[r²SCAN + SOC] C₃₄H₂₆ [P1̄, #2]: spin splitting of the valence band = 0.00 meV, valence-band spin-splitting coefficient α = 0.00 eV Å, spin splitting ΔCB = 0.00 meV, linear spin-splitting coefficient of the conduction band = 0.00 eV Å
[r²SCAN] CaNi₄Sn₁₂ [Im3̄, #204]: occupation n_3d per Ni atom = 8.9, centre of gravity of the occupied Ni 3d states with respect to the Fermi energy = -2.08 eV, occupation n_5s per Sn atom = 1.6, centre of gravity of the occupied Sn 5s states with respect to the Fermi energy = -7.03 eV, occupation n_5p per Sn atom = 2.6, centre of gravity of the occupied Sn 5p states with respect to the Fermi energy = -2.94 eV
[r²SCAN] VNi6Ir2 [C2/m]: electric field gradient (EFG) Vzz at vanadium nuclei = 3.34 ×10²¹ V/m², (Vxx − Vyy)/Vzz at the V site = 0.04, magnitude of the V quadrupole coupling constant = 4.20 MHz, highest ν_NQR(V) = 0.899 MHz
[r²SCAN] Rh₄PdPt₄ [I4/mmm, #139]: calculated VBM–CBM gap = 0.00 eV
[r²SCAN] pyrochlore Nd₂Tc₂O₇, 600 K: 50% thermal conductivity accumulation frequency = 59 cm-1, 90% thermal conductivity accumulation frequency = 206 cm-1
[r²SCAN] YMgGa [P-62m]: bulk modulus B0 = 64 GPa
[r²SCAN+rVV10] KZnNpSe₃ [Cmcm, #63]: formation energy per atom = -1.46 eV atom⁻¹
[PBEsol + SOC] Y2AgAu3Al4 [P-4m2]: root-mean-square Fermi velocity = 0.61 ×10⁶ m/s, ħω_ln = 12 meV, ħω̄_2 = 18 meV, λ⟨ω²⟩ = 140 meV², energy below which phonons contribute 50% of the EPC constant λ = 12 meV, energy of the highest-frequency phonon mode = 44 meV
[SevenNet-l3i5 (machine-learned potential)] Rh₂CoAl (110) surface [Fm3̄m, #225], 4.2-Å-thick slab: specific surface energy = 1.94 J m-2
[r²SCAN + SOC] Ba₃Bi₂O₈ [R3̄m, #166], hole carriers: maximum S²σ/τ at room temperature = 8.6 ×10¹⁰ W/(m K² s), maximum S²σ/τ at 600 K = 20 ×10¹⁰ W/(m K² s), maximum S²σ/τ at 900 K = 25 ×10¹⁰ W/(m K² s)
[r²SCAN] Ti2AgIn3 [P4/mmm]: occupation n_5p per In atom = 2.4, centre of gravity of the occupied In 5p states with respect to the Fermi energy = -3.37 eV
[r²SCAN+rVV10 and r²SCAN] PdSiTe₃ [C2/m, #12]: effective longitudinal optical phonon frequency = 28 meV
[r²SCAN+rVV10] NaGa₂I₈ [C2/m, #12]: μ_0M_s = 0.019 T, spin polarisation at the Fermi level = 8 %
[MACE-MPA-0 (machine-learned potential)] IrPtAl₂ [Fm3̄m, #225] (remark: without LO-TO splitting): maximum zone-center phonon frequency (no LO-TO splitting) = 283 cm-1
[r²SCAN] Sr₃Au₂Ge₄ [C2/m, #12]: bulk modulus B0 = 59 GPa
[r²SCAN + SOC] ScCoCuGa [F4̄3m, #216]: orbital magnetic moment of cobalt with spins along c = 0.059 μ_B, orbital magnetic moment of copper with spins along c = 0.003 μ_B, orbital magnetic moment of cobalt with spins along the a axis = 0.060 μ_B, orbital magnetic moment of copper with spins along the a axis = 0.000 μ_B
[HSE06] LaTmO₃ [Pnma, #62], H interstitial (remark: further charges may be stable; 4f levels left out): trap level Et − Ev (1+/1−) = 3.79 eV, trap depth Ec − Et (1+/1−) = 2.66 eV
[HLE17] Co₂HfSi₂ [I4/mmm, #139]: N(E) within ~0.2 eV of EF = 0.550 states/eV per atom
[r²SCAN+rVV10] Y₂NBr₂Cl [C2/m, #12], 600 K: cubic force at classical thermal amplitudes (% of harmonic) = 23, 4ph percentage of the scattering rate of heat-carrying modes = 10, percentage of lattice thermal conductivity from wave-like tunnelling = 10
[HSE06] SnSiO4 [F-43m] (remark: without LO-TO splitting): maximum zone-center phonon frequency (no LO-TO splitting) = 1118 cm-1
[r²SCAN+rVV10] non-crystalline Ge₅₀S₅₀ (at.%) (remark: a learned potential made the glass): density = 3.679 g/cc, E-modulus = 35.217 GPa, average coordination number = 2.960, average bond length = 2.372 Å, per-atom formation energy = -0.165 eV atom⁻¹
[r²SCAN+rVV10 with HSE06 band edges] Al₄SbAs₃ [P4̄3m, #215], Al-site Mg, growth conditions giving the lowest defect formation energy (remark: further charges may be stable): defect formation energy of the 0 charge state for EF at the valence band edge = 1.30 eV, defect formation energy of the -1 charge state for EF at the valence band edge = 1.43 eV
[r²SCAN] Cs₂GeF₆ [Fm3̄m, #225]: Cs RMS displacement per axis at 298 K = 0.161 Å, Ge RMS displacement per axis at 298 K = 0.143 Å, F RMS displacement per axis at 298 K = 0.176 Å
[r²SCAN] Ca₂Sc₂Sn₂O [I4/mmm, #139]: ε2^inter(3 eV) = 12, ε2^inter(5 eV) = 6.1